compound & space group & case & method & remark & result & experiment \\
\hline
Cd$_{3}$HgSe$_{4}$ & Pm & -1.2% (100) biaxial strain & Stillinger-Weber (force field) & - & volume 27 Å³/atom & - \\
Cr$_{2}$TiO$_{5}$ & Cmcm & - & r²SCAN+U & - & volume 11 Å³/atom & - \\
Si$_{2}$N$_{2}$O & Cmc2$_{1}$ & complex of a boron-on-silicon substitution and a boron-on-silicon substitution & PBE0 & the host may rearrange around B_Si–B_Si(0) & binding energy (positive if they attract) (B_Si(0) + B_Si(0) → B_Si–B_Si(0)) 1.26 eV & - \\
Sr$_{3}$LaCu$_{4}$O$_{8}$ & Pmc2$_{1}$ & - & r²SCAN+U & - & energy above hull 22 meV/atom; density 5.86 g/cm³ & - \\
TiTc$_{2}$Sb & Fm$\bar{3}$m & (210) slab & PBEsol & - & work function 4.2 eV & - \\
RhF$_{4}$ & Cmmm & - & r²SCAN+rVV10 & - & electrons per atom (filled shells, Rh 4d) 6.7; band centre from the valence band top (filled shells, Rh 4d) -3.72 eV; electrons per atom (filled shells, F 2p) 5.4; band centre from the valence band top (filled shells, F 2p) -4.28 eV & - \\
InAlTe$_{3}$ & Cc & - & GW (G₀W₀@r²SCAN) & - & calculated least direct gap 2.13 eV; quasiparticle weight at valence top 0.76; quasiparticle weight at conduction bottom 0.78; calculated band gap with spin-orbit coupling 1.77 eV; calculated least direct gap with spin-orbit coupling 1.98 eV & - \\
Cu₂HgSnTe₃Se & Cm, monoclinic & - & r²SCAN+rVV10 & without LO-TO splitting & highest zone-center phonon frequency 209 cm-1 & - \\
CaVO$_{3}$ & P$\bar{1}$ & - & r²SCAN+U & - & magnetisation 0.20 T & - \\
GaAl$_{4}$As$_{2}$Sb$_{3}$ & I$\bar{4}$m2 & - & PET-OMat-S+D3(BJ) (machine-learned potential) & - & bulk modulus 59 GPa & - \\
monoclinic niobium pentoxide (100) on rhombohedral GST124(0001) & - & - & r²SCAN+rVV10 & - & work of separation 0.30 J/m²; shortest distance across 3.12 Å; interface dipole 0.29 eV & - \\
InTa$_{2}$S$_{6}$ & P$\bar{3}$m1 & - & r2SCAN & - & permittivity at 633 nm (ε1) 8.7; permittivity at 633 nm (ε2) 8.7 & - \\
Cr$_{2}$CoIr$_{8}$ & C2/m & - & r2SCAN & - & net magnetic moment 0.0 μB/atom & - \\
CeVO$_{4}$F & C2/m & - & r2SCAN & - & formation energy -3.2 eV/atom & - \\
Sc$_{3}$InAlN$_{5}$ & R3m & -1.5% (10$\bar{1}$0) biaxial strain & PBEsol & doubtful & mean electron effective mass 0.44 m_e & - \\
Ag$_{2}$Al$_{2}$Se$_{3}$S & C2 & fluorine-on-sulfur substitution & r²SCAN with HSE06 band edges & - & transition level above valence band (+1/-1) 1.75 eV; transition level below conduction band (+1/-1) 0.76 eV & - \\
Fe5Co3 & Im-3m & double counting: fixed, bands: r2scan, kelvin: 600 & r²SCAN+DMFT at 600 K with a fixed double counting, paramagnetic & - & paramagnet's gap by DMFT 0.0 eV; paramagnet's largest lasting local moment along one axis by DMFT 2.23 μB; largest instantaneous local moment along one axis by DMFT 2.57 μB & - \\
AlVO$_{3}$ & P$\bar{1}$ & - & r²SCAN+U & - & nearest neighbours (Al–O) 1.85 Å; nearest neighbours (V–O) 1.97 Å & - \\
MoCr$_{3}$Rh$_{4}$ & I4/mmm & - & r2SCAN & - & states at the Fermi level 0.81 per eV per atom & - \\
VSiSe3 & R-3 & - & r²SCAN+rVV10 & - & largest atomic moment 1.81 μB; magnetisation 0.00 T; lead of parallel spins over the best other order -20 meV per magnetic atom & - \\
Ag$_{3}$In$_{2}$(PO$_{4}$)$_{3}$ & C2/c & (010) slab, terminated by half a plane of Ag$_{4}$O$_{4}$ over 2 O, from the bulk band edges & r2SCAN & - & surface ionization energy 6.6 eV & - \\
Zr$_{6}$Ni$_{2}$N & C2/m & (001) slab, spin-restricted & PBEsol & - & surface energy 1.9 J/m2 & - \\
hafnon (HfSiO$_{4}$) & - & complex of a silicon-on-hafnium antisite and an yttrium-on-hafnium substitution & HSE06 & the host may rearrange around Si_Hf–Y_Hf(+1) & transition level above valence band (+1/0) 0.60 eV; transition level below conduction band (+1/0) 6.64 eV & - \\
Sr$_{2}$SnS$_{5}$ & P2$_{1}$2$_{1}$2 & - & r2SCAN & - & energy above hull 0.0 meV/atom; cohesive energy 4.16 eV/atom; density 3.90 g/cm³; formation energy with spin-orbit coupling -1.458 eV/atom & Sr2SnS5 (orthorhombic): density 4 g/cm³ (X-ray density) \\